First-principles data

HSE06 hybrid DFT run on triclinic SnZn₂SiAs₃P [No. 1] finished: computed smallest direct gap = 1.613 eV
PET-OMAD-S (machine-learned potential) run on monoclinic GaAl₂InP₂Sb₂ [No. 6], same cell size and shape as InAl₂GaAs₂Sb₂ finished: lowest optical phonon at the zone centre (negative if imaginary) = 50.29 cm⁻¹
r2SCAN meta-GGA run on rhombohedral AgPt₂NiSc₄ [No. 166] finished: interband ε2 (3 eV) = 6.5, interband ε2 (5 eV) = 10
BLYP run on Rb3KS2 [P-4m2] finished: elastic constant C44 = 5.58 GPa, Poisson's ratio (Hill average) = 0.288, longitudinal speed of sound in a polycrystal = 3.151 km/s, transverse speed of sound in a polycrystal = 1.719 km/s, elastic Debye temperature = 165.8 K
r2SCAN meta-GGA run on orthorhombic AgF₂ [No. 64] finished: electron density of states mass = 9.1 m_e, effective density of conduction states at 300 K = 6.9e+20 per cm³, distance to the next conduction band of its spin = 4.25 eV, hole mass = 3.4 m_e, hole density of states mass = 6.1 m_e, effective density of valence states at 300 K = 3.8e+20 per cm³
AM05 run on hexagonal VTiB₄ [No. 191] (remark: doubtful: it includes the strain energy of another functional's geometry) finished: formation energy = -0.99 eV per atom
r2SCAN meta-GGA run on tetragonal Ga₈FeTb₂ [No. 123] finished: shear modulus = 53.0 GPa, Young's modulus = 130 GPa, Poisson ratio = 0.23, density = 7.80 g/cm³, hydrostatic bulk modulus = 79.3 GPa, universal anisotropy index = 0.05
r2SCAN meta-GGA run on monoclinic Al₂K₂O₃F₂ [No. 12] finished: strongest infrared line = 927 cm-1, strongest infrared line's intensity = 850 km/mol, total infrared intensity = 3501 km/mol, highest polar longitudinal frequency = 1022 cm-1